DFT results

In experiments on Bi (phase not stated), the mean surface energy is 0.501 J/m² (509 to 518 K).
Q: What does GGA-PBEsol give for an α-Bi(11-20) slab (9.2 Å thin film)?
A: The surface energy per unit area is 0.44 J m⁻².

Task: estimate the r²SCAN result for a TlPd2Ba3(10-10) slab [P-3m1].
Answer: surface energy per unit area 0.42 J m⁻²

Task: estimate the r²SCAN result for a PtAc3Ge2(102) slab [Pnma].
Answer: surface energy per unit area 0.84 J m⁻²

Q: What does PET-OMat-S (machine-learned potential) give for the (110) surface of B2 HfCo [Pm-3m] (6.7 Å film)?
A: The surface energy per unit area is 1.57 J m⁻².

Q: What does GGA-PBE give for a TcTa(111) slab [Pm-3m]?
A: The surface energy per unit area is 3.28 J m⁻².

Q: What does r²SCAN give for a Zr2Hf(11-21) slab [P-6m2]?
A: The surface energy per unit area is 1.94 J m⁻².

Task: estimate the r²SCAN result for a Pb2Y(001) slab [Cmcm].
Answer: surface energy per unit area 0.74 J m⁻²

Q: What does GGA-PBE give for an Ag2BaGe2(112) slab [I4/mmm]?
A: The surface energy per unit area is 0.60 J m⁻².

Task: estimate the GGA-PBE result for the (10-10) surface of YIn2N3 [P-3m1] (5.9 Å film).
Answer: surface energy per unit area 2.06 J m⁻²

Task: estimate the r2SCAN+rVV10 result for an AuBa2O2Br(011) slab [Immm].
Answer: surface energy per unit area 0.47 J m⁻²

Q: What does r2SCAN+rVV10 give for a CeBaN2(10-11) slab [P63/mmc] (remark: may be polar)?
A: The surface energy per unit area is 1.43 J m⁻².

Task: estimate the GGA-PBEsol result for a L10 ZnNi(110) slab (3.8 Å thin film) (remark: doubtful: it includes the strain energy of another functional's geometry).
Answer: surface energy per unit area 1.85 J m⁻²